| Formula | Space group | System | Method | Remark | Result |
|---|---|---|---|---|---|
| Ca2MoInN | P4/mmm | - | HSE06 | - | bulk modulus B_0 64 GPa |
| Sr2CuAgN | P4/mmm | - | r2SCAN | - | E_form -0.35 eV atom⁻¹ |
| SrSc5In3 | P6_3/mcm | - | r2SCAN | - | computed energy gap 0.00 eV |
| Al4SnSe7 | Pc | - | r2SCAN+rVV10 | - | tin electric field gradient (V_zz) -12.9 ×10²¹ V/m²; η_Q(Sn) 0.49 |
| BaAgAuGeSe4 | C2 | - | r2SCAN+rVV10 | - | distance between the nearest germanium and selenium atoms 2.35 Å; distance between the nearest gold and selenium atoms 2.46 Å; distance between the nearest silver and selenium atoms 2.57 Å; distance between the nearest barium and selenium atoms 3.36 Å |
| CaY5S6 | C2/m | - | r2SCAN | - | unscreened free-carrier plasma energy ħω_p 4.86 eV; minimum principal-axis bare plasma energy ħω_p,min 4.46 eV; lowest plasmon frequency 2.77 eV; width of the transparent window on the high-energy side of the plasmon 1.34 eV; Q_LSP (−ε′/ε″) at 633 nm 4.2; solar absorptance of an opaque sample 25 % |
| Ta5VSb2 | P-4m2 | - | r2SCAN | - | mean atomic volume 17.8 Å³/atom |
| MnAs2O6 | P-31m | at 600 K | r2SCAN+U | - | a-axis κ_ph within one 100 nm crystallite 7.0 W/m·K; b-axis κ_ph within one 100 nm crystallite 7.0 W/m·K; lattice thermal conductivity along the c axis within a single 100 nm grain 2.7 W/m·K |
| Nb4GaC2 | R-3m | +1% uniaxial deformation along [11-20] | r2SCAN | - | average DOS within approximately ±0.2 eV of the Fermi level 0.401 states/eV per atom; energy relative to the unstrained structure 1.201 meV per atom; uniaxial stress (tension positive) 2.709 GPa |
| Rb3Au3Sb2 | R-3m | hole transport | r2SCAN+SOC | The undoped crystal's own electrons and holes change the coefficient by 10 μV/K or more up to 10¹⁸ per cm³ at 900 K, and the second set's often at heavier doping and lower temperature too. Those values hang on the gap, and on giving electrons and holes the same relaxation time. r2SCAN usually makes a gap too narrow. HSE06 gives these bands a gap of 1.46 eV | S at carrier concentration 1e+18 cm⁻³ and T = 300 K 613 μV/K; S at carrier concentration 1e+19 cm⁻³ and T = 300 K 415 μV/K; S at carrier concentration 1e+20 cm⁻³ and T = 300 K 221 μV/K; S at carrier concentration 1e+21 cm⁻³ and T = 300 K 54 μV/K |
| Ag2CdGeTe4 | I-42m | - | r2SCAN+rVV10 | - | B/G ratio 3.44; longitudinal sound velocity 3.27 km s⁻¹; shear wave velocity 1.50 km s⁻¹; average sound speed v_avg 1.69 km s⁻¹; θ_D 159 K; κ_ph,min 0.35 W/m·K |
| Na5Zr2F13 | C2/m | hole transport | HSE06+SOC | The holes are so heavy that they may hop rather than move in bands, which the calculation assumes | S at carrier concentration 1e+18 cm⁻³ and T = 900 K 854 μV/K; S at carrier concentration 1e+19 cm⁻³ and T = 900 K 656 μV/K; S at carrier concentration 1e+20 cm⁻³ and T = 900 K 458 μV/K; S at carrier concentration 1e+21 cm⁻³ and T = 900 K 258 μV/K |